- BaLaAlTe4 (P21/m, monoclinic): r2SCAN+rVV10 pressure coefficient of the band gap dE_g/dP -118 meV/GPa, computed bandgap volume deformation potential α_V 3.72 eV, computed dE_g^dir/d ln V 3.32 eV, bulk modulus −V(∂P/∂V) 31.5 GPa